Q: What does r2SCAN+rVV10 give for Fm-3m Au(111) grown on R-3m Bi(01-12), fit 4?
A: The work of separation is 1.30 J/m², the shortest distance across is 2.94 Å and the contact potential is 1.25 eV.

Q: What does r²SCAN give for hexagonal Ti2NbWC4 [P63/mmc]?
A: The volume is 10.4 Å³ per atom.

Task: estimate the r2SCAN+rVV10 with HSE06 band edges result for C on O's site in HfMo2O8 [P-31c] (site 12i at 0.05 0.36 0.8).
Answer: zero phonon line (electron capture at charge +4) 2.34 eV, relaxation energy (electron capture at charge +4) 0.94 eV, mean phonon energy (electron capture at charge +4) 76 meV, classical barrier to nonradiative capture (electron capture at charge +4) 0.51 eV, emission peak if radiative (electron capture at charge +4) 1.39 eV and emission width at 300 K (electron capture at charge +4) 0.66 eV

Task: estimate the r2SCAN+rVV10 result for monoclinic FrBaVSe4 [P21/m].
Answer: field gradient Vzz (Fr) 7.95 ×10²¹ V/m², field gradient's asymmetry (Fr) 0.43, field gradient Vzz (Ba) 6.75 ×10²¹ V/m², field gradient's asymmetry (Ba) 0.71, quadrupole coupling size (Ba) 38.5 MHz and highest NQR line (Ba) 20.8 MHz

Q: What does rMS-RPBEl give for trigonal AuSnAs [P3m1] (remark: doubtful)?
A: The mean Fermi velocity is 10.13 10⁵ m/s.

Q: What does r2SCAN+U give for Ni5O8 [R-3m]?
A: The elastic constant (C11) is 328 GPa, the elastic constant (C12) is 98.5 GPa, the elastic constant (C13) is 62.3 GPa, the elastic constant (C33) is 162 GPa, the elastic constant (C44) is 47.5 GPa and the elastic constant (C14) is -2.9 GPa.

Task: estimate the HSE06 result for SrPo(BO3)2 [R-3].
Answer: calculated least direct gap 4.90 eV, calculated band gap with spin-orbit coupling 3.85 eV and calculated least direct gap with spin-orbit coupling 3.87 eV

Task: estimate the r²SCAN result for anti-CdI2-type dititanium oxide [P-3m1].
Answer: resistivity at 300 K (a) 28 μΩ cm and resistivity at 300 K (c) 12 μΩ cm

Q: What does r²SCAN give for PdAuZnAl [P4mm]?
A: The states at the Fermi level is 0.26 per eV per atom.

Q: What does r2SCAN and r2SCAN+rVV10 give for orthorhombic SrCaMgSbP [Cmc21]?
A: The highest polar longitudinal frequency is 346 cm-1.

Task: estimate the r²SCAN result for orthorhombic Sc2TaRu3 [Cmmm].
Answer: states at the Fermi level per eV per atom of its element (Sc 3d) 0.19, states at the Fermi level per eV per atom of its element (Ta 5d) 0.19 and states at the Fermi level per eV per atom of its element (Ru 4d) 0.18

Task: estimate the r²SCAN result for tetragonal Ba2Pt4CuGa3 [P-4m2].
Answer: electrons per atom (filled shells, Ba 5p) 5.9, band centre from the Fermi level (filled shells, Ba 5p) -13.22 eV, electrons per atom (filled shells, Pt 5d) 9.1, band centre from the Fermi level (filled shells, Pt 5d) -3.26 eV, electrons per atom (filled shells, Cu 3d) 9.8 and band centre from the Fermi level (filled shells, Cu 3d) -2.38 eV

Q: What does HSE06 give for rhombohedral ZnGaAsS [R3m] ((0001) in-plane biaxial strain of +1.6%)?
A: The volume is 22.1 Å³ per atom.

Q: What does r²SCAN give for Er3Ni6Ga2 [Im-3m]?
A: The phonon energy below which half of the resistivity at 77 K lies is 13 meV.

Task: estimate the r²SCAN result for monoclinic K2ThO3 [C2/m].
Answer: field gradient Vzz (Th) 26.7 ×10²¹ V/m², field gradient's asymmetry (Th) 0.10, quadrupole coupling size (Th) 2007 MHz and highest NQR line (Th) 601 MHz

Q: What does r²SCAN give for tetragonal Zr2Ru5AlB2 [P4/mbm]?
A: The wavelength (dip in reflectance) is 740 nm and the reflectance (dip in reflectance) is 44 %.